Computed values

* ScNi2Ga [P63/mmc]: r²SCAN nearest-neighbour Ni–Ga distance 2.42 Å, nearest-neighbour Sc–Ni distance 2.65 Å
* FePd6Bi [P4/mmm]: r²SCAN nearest-neighbour Fe–Pd distance 2.71 Å, Pd–Pd nearest-neighbor distance 2.71 Å, nearest-neighbour Pd–Bi distance 2.82 Å
* SnCuBiS4 [Imma]: r²SCAN nearest-neighbour Cu–S distance 2.30 Å, nearest-neighbour Sn–S distance 2.58 Å, nearest-neighbour Bi–S distance 2.78 Å
* Au2Cu3Pd [Cmmm]: r²SCAN nearest-neighbour Pd–Cu distance 2.61 Å, nearest-neighbour Cu–Au distance 2.64 Å
* C13H15Cl2NO [P21]: r2SCAN+rVV10 nearest-neighbour H–N distance 1.02 Å, nearest-neighbour C–H distance 1.08 Å, nearest-neighbour C–O distance 1.24 Å, C–C nearest-neighbor distance 1.39 Å, nearest-neighbour C–Cl distance 1.76 Å
* CaBaSb [P4/nmm]: r2SCAN+rVV10 nearest-neighbour Ca–Sb distance 3.29 Å, nearest-neighbour Ba–Sb distance 3.64 Å
* GaMn2 [I4/mmm]: r²SCAN nearest-neighbour Mn–Ga distance 2.69 Å, Mn–Mn nearest-neighbor distance 2.69 Å
* FeMg14Y [Amm2]: r²SCAN nearest-neighbour Mg–Fe distance 2.96 Å, Mg–Mg nearest-neighbor distance 2.99 Å, nearest-neighbour Y–Fe distance 3.13 Å
* ordered CuBr1.5Cl0.5 [C2/m]: r2SCAN+rVV10 nearest-neighbour Cu–Cl distance 2.30 Å, nearest-neighbour Cu–Br distance 2.41 Å
* ZrRb2CsCl8 [P2/m]: r2SCAN+rVV10 nearest-neighbour Zr–Cl distance 2.47 Å, Cl–Cl nearest-neighbor distance 2.66 Å, nearest-neighbour Rb–Cl distance 3.16 Å, nearest-neighbour Cs–Cl distance 3.69 Å
* WMoB [Fmmm]: r²SCAN nearest-neighbour W–B distance 2.37 Å, nearest-neighbour Mo–B distance 2.38 Å
* V4CeCa3O12 [Pm]: r2SCAN+U nearest-neighbour V–O distance 1.87 Å, nearest-neighbour Ca–O distance 2.31 Å, nearest-neighbour Ce–O distance 2.35 Å
* UNd3K3S8 [R-3m]: r2SCAN+rVV10 nearest-neighbour U–S distance 2.73 Å, nearest-neighbour Nd–S distance 2.84 Å, nearest-neighbour K–S distance 3.20 Å
* Mg6LaSr [Amm2]: r²SCAN Mg–Mg nearest-neighbor distance 3.12 Å, nearest-neighbour La–Mg distance 3.42 Å, nearest-neighbour Sr–Mg distance 3.47 Å
* Fe8Si2B3 [Pmmn]: r²SCAN B–B nearest-neighbor distance 1.77 Å, nearest-neighbour Fe–B distance 2.08 Å, nearest-neighbour Fe–Si distance 2.34 Å
* PtLa4TeSe2 [P2/m]: r2SCAN+rVV10 nearest-neighbour La–Pt distance 2.95 Å, nearest-neighbour La–Se distance 3.00 Å, nearest-neighbour La–Te distance 3.16 Å
* Sc4Ni2Ir [R-3m]: r²SCAN nearest-neighbour Sc–Ni distance 2.68 Å, nearest-neighbour Sc–Ir distance 2.75 Å
* CuBaLiF6 [P312]: r²SCAN nearest-neighbour Cu–F distance 1.89 Å, nearest-neighbour Li–F distance 2.02 Å, nearest-neighbour Ba–F distance 2.60 Å
* K6H2I3Br [C2/m]: r2SCAN+rVV10 nearest-neighbour K–H distance 3.04 Å, nearest-neighbour K–Br distance 3.24 Å, nearest-neighbour K–I distance 3.36 Å
* Cd3SeF4 [Cc]: r²SCAN nearest-neighbour Cd–F distance 2.21 Å, nearest-neighbour Cd–Se distance 2.61 Å
* TiTaCr4 [F-43m]: r²SCAN Cr–Cr nearest-neighbor distance 2.42 Å, nearest-neighbour Ta–Cr distance 2.84 Å, nearest-neighbour Ti–Cr distance 2.84 Å
* Ta2CrS6 [C2/m]: r2SCAN+rVV10 nearest-neighbour Cr–S distance 2.34 Å, nearest-neighbour Ta–S distance 2.47 Å
* C12H17N3O2S [Pc]: r2SCAN+rVV10 nearest-neighbour H–O distance 1.00 Å, nearest-neighbour H–N distance 1.02 Å, nearest-neighbour C–H distance 1.08 Å, nearest-neighbour C–N distance 1.28 Å, nearest-neighbour C–O distance 1.35 Å, C–C nearest-neighbor distance 1.38 Å
* HfZr4C5 [I4/mmm]: r²SCAN nearest-neighbour Hf–C distance 2.33 Å, nearest-neighbour Zr–C distance 2.33 Å